Simulation summary

crystal	space group	method	remark	result
Zr8Ni	I4/mmm, tetragonal	HSE	-	cell volume V (Z = 2) 384.8 Å³
KOsCl6	I-4, tetragonal	r²SCAN	-	volume of the unit cell 472.5 Å³; number of formula units Z 2
Ca2Ni3	P-3m1	HSE	-	volume of the conventional unit cell (5 atoms) 111.8 Å³
LiIn2Te3I	Cm, monoclinic	PET-OMAD-S (machine-learned potential)	-	unit cell volume 491.0 Å³; number of atoms in the cell 14; volume per atom 35.07 Å³
LaSc4P4As	Imm2, orthorhombic	GGA-PBEsol	-	volume of the unit cell 404.0 Å³; number of atoms in the cell 20; volume per atom 20.20 Å³
Cr2Ti2O7	P-1, triclinic	r2SCAN+U	-	conventional cell volume 450.1 Å³; number of formula units Z 4
Ga2B6N5P3	P3m1, trigonal	PET-OMat-S (machine-learned potential)	-	unit cell volume 153.6 Å³; number of atoms in the cell 16
Cu2TeS	P21	r²SCAN	-	volume of the conventional unit cell 165.4 Å³; number of atoms in the cell 8
Cs2OsZnC6N6	Fm-3m, cubic	HSE	-	unit-cell volume (Z = 4) 1214 Å³
Sn4Ge3Si3	R3m	GGA-PBEsol	-	conventional cell volume (hexagonal axes) 790.7 Å³; number of atoms in the cell 30; volume per atom 26.36 Å³
NbAs (niobium monoarsenide)	I41md, tetragonal	GGA-PBE	-	cell volume (8 atoms) 142.1 Å³; volume per atom 17.77 Å³
CIN	Pmmn, orthorhombic	r2SCAN+D3(BJ)	doubtful: it relaxed to a cell whose proportions differ from the given one's by over 8%	volume of the conventional unit cell 157.1 Å³; number of atoms in the cell 6; volume per atom 26.19 Å³
NaCl-type yttrium monosulphide	-	GGA-PBEsol	-	cell volume V 162.6 Å³; number of atoms in the cell 8; volume per atom 20.32 Å³
β-CoGa	-	PET-OMAD-S (machine-learned potential)	-	conventional cell volume (2 atoms) 22.91 Å³
BaBi	P-62m	GGA-PBEsol	-	cell volume (12 atoms) 526.7 Å³
Mg2Sr	Fd-3m, cubic	GGA-PBEsol	-	cell volume V (24 atoms) 731.8 Å³
Ga4SiO8	C2/m, monoclinic	GGA-PBEsol	-	cell volume 273.7 Å³; number of atoms in the cell 26; volume per atom 10.53 Å³
Sc3As2S	P-3m1	r2SCAN+D3(BJ)	-	unit cell volume 115.4 Å³; number of formula units Z 1; volume per atom 19.23 Å³
SrMgIn2O5	Cmcm	r²SCAN	-	unit cell volume 455.0 Å³; number of atoms in the cell 36
ordered GeTe0.75S0.25	Pm-3m, cubic	PET-MAD-S 1.6 (machine-learned potential)	-	volume of the unit cell 201.1 Å³; number of atoms in the cell 8
LiCa3Mg5P5S	P3m1, trigonal	HSEsol	-	unit cell volume 930.2 Å³; number of atoms in the cell 45
L12 PdCu3	-	GGA-PBE	-	cell volume 51.32 Å³; number of atoms in the cell 4
V5CrPd2	P-4m2, tetragonal	rev-vdW-DF2	doubtful	unit cell volume 107.9 Å³; number of atoms in the cell 8
Fr2SnI6	Fm-3m	r2SCAN+rVV10	-	cell volume V 1596 Å³; number of formula units Z 4
KCl2	P-1, triclinic	GGA-PBEsol	-	volume of the unit cell 187.7 Å³; number of atoms in the cell 6
TaNb3	Fm-3m, cubic	MACE-MPA-0 (machine-learned potential)	-	unit cell volume 292.4 Å³; number of formula units Z 4
Na3EuBi2S6	C2/m, monoclinic	PET-OMat-S (machine-learned potential)	-	conventional cell volume 586.6 Å³; number of atoms in the cell 24; volume per atom 24.44 Å³
A15 Zr3Au	-	rev-vdW-DF2	-	cell volume V (8 atoms) 164.8 Å³
CrNi2Ir	P42/mmc, tetragonal	r²SCAN	-	unit cell volume 191.4 Å³; number of atoms in the cell 16
Ti2InCN2	Cm, monoclinic	GGA-PBE	-	unit-cell volume 266.1 Å³; number of formula units Z 4
Ti2MnFe3	P63/mmc, hexagonal	r²SCAN	-	volume of the conventional unit cell (Z = 2) 162.1 Å³; volume per atom 13.51 Å³
Nd2NF3	C2/m, monoclinic	r²SCAN	-	unit-cell volume 374.6 Å³; number of atoms in the cell 24; volume per atom 15.61 Å³